Simulation summary

AgCuCl4 (P-1) by r²SCAN+rVV10 => cell volume 136.4 Å³, number of formula units Z 1